Crystal & Space group & Theory & Remark & Result \\
\hline
Ag8Al8TeS15 & C2 & r²SCAN & - & magnetic moment 0.00 μB/formula unit \\
Tl$_{2}$GeO$_{3}$ & Cmc2$_{1}$, No. 36 & r²SCAN & - & total magnetic moment per formula unit 0.00 μB \\
Cr$_{5}$TiSe$_{6}$ & P$\bar{3}$1m, No. 162 & PBEsol+SOC & doubtful; another spin order may be lower & total spin moment 16.0 μB per formula unit \\
PdLi$_{4}$Se$_{2}$S & C2/m, No. 12 & optB86b-vdW & - & magnetic moment 0.00 μB per formula unit \\
ErRh3Ge7 & R-3c & r²SCAN & 4f moments left out & total magnetic moment 0.00 μB per formula unit \\
Rh$_{3}$AgNi & Cm, No. 8 & PBEsol & another spin order may be lower & magnetic moment 0.86 μB per formula unit \\
NF$_{6}$H & I$\bar{4}$m2, No. 119 & rev-vdW-DF2 & - & magnetic moment 0.00 μB/formula unit \\
AlTi$_{4}$SiN$_{2}$ & Pmmn, No. 59 & r²SCAN & - & magnetic moment 0.00 μB/formula unit \\
Mg$_{2}$Ag$_{2}$O$_{3}$ & R$\bar{3}$m, No. 166 & r²SCAN & - & total magnetic moment 0.00 μB per formula unit \\
ReMo$_{2}$S$_{5}$Se & P3m1, No. 156 & PBE+D3(BJ) & another spin order may be lower & net moment per formula unit 0.56 μB \\
W$_{2}$CuO$_{6}$ & Pmma, No. 51 & r²SCAN & - & total spin moment 0.00 μB per formula unit \\
ZnBaSbP & P4/nmm, No. 129 & r²SCAN+rVV10 & - & magnetic moment per formula unit 0.00 μB \\
SrIr2O5 & P4bm & r²SCAN & - & magnetic moment per formula unit 1.56 μB \\
Ca2Al3O6 & I-43m & r²SCAN & - & net moment per formula unit 0.00 μB \\
Ta$_{2}$Tl$_{2}$SiBAsO$_{12}$ & P2$_{1}$2$_{1}$2$_{1}$, No. 19 & r²SCAN & - & total magnetization 0.00 μB per formula unit \\
VMnO$_{2}$F$_{4}$ & P3$_{1}$, No. 144 & PBE+U & another spin order may be lower & net magnetic moment 4.0 μB/formula unit \\